{"compound": "LaNiSb₂", "space_group": "P4/nmm, No. 129", "method": "PBEsol", "enthalpy of formation [eV atom⁻¹]": -0.8}
{"compound": "Sr₂GeO₄", "space_group": "Ama2, No. 40", "method": "r²SCAN", "enthalpy of formation [eV atom⁻¹]": -2.7}